DFT results

formula  space group  case  theory  result  experiment
orthorhombic YbBr2  Pbcn, orthorhombic  T = 300 K  r2SCAN+rVV10  median free path of the heat carriers 15 nm; median heat-carrier speed 1.2 km s⁻¹; median relaxation time of heat-carrying phonons 12 ps  -
rhombohedral RhFe3Si4  R3, rhombohedral  -  LDA  calculated bandgap 0.00 eV  -
P21/m ZrSe3(001) on I-42d CuInSe2(103)  -  -  r2SCAN+rVV10 with HSE06 band edges  valence band offset ΔE_v (positive if lower in CuInSe2) -0.203 eV; conduction band offset ΔE_c (positive if lower in CuInSe2) 0.00168 eV  -
monoclinic Al2CaSiO6  P21/c, monoclinic  -  r²SCAN  energy above the ground-state hull 56 meV atom⁻¹; E_coh 6.35 eV/atom; crystal density 3.42 g cm⁻³  Al2CaSiO6 (diopside type, C2/c): density 3.435 g/cm³ (298 K, X-ray)
monoclinic Pt3ScGe2  C2/m, monoclinic  -  r²SCAN  Sc 3d orbital occupancy per atom 1.8; occupied Sc 3d band centre relative to E_F -2.46 eV; Pt 5d orbital occupancy per atom 9.0; occupied Pt 5d band centre relative to E_F -3.97 eV; Ge 4s orbital occupancy per atom 1.4; occupied Ge 4s band centre relative to E_F -9.77 eV  -
tetragonal CoMn3  P4/mmm, tetragonal  -  r²SCAN  shear modulus 72.0 GPa; elastic modulus 176 GPa; Poisson's ratio (μ) 0.22; crystal density 7.19 g cm⁻³; K 105 GPa; universal anisotropic index 2.4  -
tetragonal Mo3Nb5  P4/mmm, tetragonal  P = 6 GPa  HSE06  lowest Γ-point phonon frequency excluding acoustic modes (imaginary reported as negative) 51.17 cm^-1  -
tetragonal AuPdMn2Sb2  P-4m2, tetragonal  -  mBEEF  density of states within about 0.2 eV of the Fermi energy 0.198 states/eV per atom; spin polarization near the Fermi level 60.43 %; maximum local spin moment 4.290 μB  -
orthorhombic Ga3Zn3Sc2  Pmmm, orthorhombic  -  r²SCAN  average net Bader charge per Sc atom 1.43 e; average net Bader charge per Zn atom -0.35 e; average net Bader charge per Ga atom -0.60 e  -
interface of GaAs with Al0.75Ga0.25As0.5625P0.4375 (substrate: GaAs(001))  -  -  HSE06 with spin–orbit coupling  conduction band offset ΔE_c (positive if lower in GaAs) 0.0151 eV; valence band offset ΔE_v (positive if lower in Al0.75Ga0.25As0.5625P0.4375) 0.577 eV; calculated band gap E_g of GaAs 1.30 eV; calculated band gap E_g of Al0.75Ga0.25As0.5625P0.4375 1.90 eV  -
tetragonal GaIn3Sc4  P4/mmm, tetragonal  -  r²SCAN  Sc 3d orbital occupancy per atom 1.9; occupied Sc 3d band centre relative to E_F -1.53 eV; In 5s orbital occupancy per atom 1.1; occupied In 5s band centre relative to E_F -5.93 eV; In 5p orbital occupancy per atom 2.4; occupied In 5p band centre relative to E_F -2.58 eV  -
La3Pt3Sb4  I-43d  -  r2SCAN+rVV10  minimum Pt–Sb interatomic distance 2.79 Å; minimum La–Pt interatomic distance 3.06 Å  -